DFT results

| Crystal | Symmetry | Functional | Interband ε2 (0.5 eV) | Interband ε2 (0.75 eV) | Interband ε2 (1 eV) | Interband ε2 (1.25 eV) | Interband ε2 (1.5 eV) | Interband ε2 (2 eV) |
|---|---|---|---|---|---|---|---|---|
| Sc6Mg5Al | Cmmm | DFT-r2SCAN | 25 | 25 | 20 | 21 | 25 | 18 |